Calculated properties

r2SCAN gives Ti2TaNb (space group Cmcm) (remark: metallic, and in good metals electrons carry most of the heat) a B/G ratio of 4.25, a speed of sound (longitudinal) of 4.69 km s⁻¹, a transverse wave speed cT of 1.99 km s⁻¹, an average sound velocity of 2.25 km s⁻¹, a characteristic Debye temperature Θ of 256 K and a κ_min of 0.71 W/(m K).
r2SCAN+rVV10 gives C9H15GdO12 (space group Cc) a B/G ratio of 3.15, a speed of sound (longitudinal) of 4.95 km s⁻¹, a transverse wave speed cT of 2.34 km s⁻¹, an average sound velocity of 2.63 km s⁻¹, a characteristic Debye temperature Θ of 388 K and a κ_min of 1.3 W/(m K).
r2SCAN+U gives V3O7 (space group I4/mmm) (remark: metallic, and in good metals electrons carry most of the heat) a B/G ratio of 2.53, a speed of sound (longitudinal) of 8.31 km s⁻¹, a transverse wave speed cT of 4.23 km s⁻¹, an average sound velocity of 4.74 km s⁻¹, a characteristic Debye temperature Θ of 623 K and a κ_min of 1.8 W/(m K).
r2SCAN predicts that La3FeZn (space group C2/m) (remark: metallic, and in good metals electrons carry most of the heat) has a B/G ratio of 2.73, a speed of sound (longitudinal) of 2.76 km s⁻¹, a transverse wave speed cT of 1.37 km s⁻¹, an average sound velocity of 1.53 km s⁻¹, a characteristic Debye temperature Θ of 150 K and a κ_min of 0.33 W/(m K).
r2SCAN predicts that Sc2Cr2C3 (space group C2/m) (remark: metallic, and in good metals electrons carry most of the heat) has a B/G ratio of 1.82, a speed of sound (longitudinal) of 7.99 km s⁻¹, a transverse wave speed cT of 4.50 km s⁻¹, an average sound velocity of 5.01 km s⁻¹, a characteristic Debye temperature Θ of 656 K and a κ_min of 1.8 W/(m K).
r2SCAN predicts that La8CoRuPt2 (space group P2/m) (remark: metallic, and in good metals electrons carry most of the heat) has a B/G ratio of 2.87, a speed of sound (longitudinal) of 2.19 km s⁻¹, a transverse wave speed cT of 1.07 km s⁻¹, an average sound velocity of 1.20 km s⁻¹, a characteristic Debye temperature Θ of 112 K and a κ_min of 0.24 W/(m K).
r2SCAN predicts that RuAs3 (space group P-1) has a B/G ratio of 1.43, a speed of sound (longitudinal) of 5.80 km s⁻¹, a transverse wave speed cT of 3.49 km s⁻¹, an average sound velocity of 3.86 km s⁻¹, a characteristic Debye temperature Θ of 436 K and a κ_min of 1.0 W/(m K).
r2SCAN predicts that Ca5Ag3 (space group I4/mcm) (remark: metallic, and in good metals electrons carry most of the heat) has a B/G ratio of 2.41, a speed of sound (longitudinal) of 3.67 km s⁻¹, a transverse wave speed cT of 1.90 km s⁻¹, an average sound velocity of 2.12 km s⁻¹, a characteristic Debye temperature Θ of 205 K and a κ_min of 0.43 W/(m K).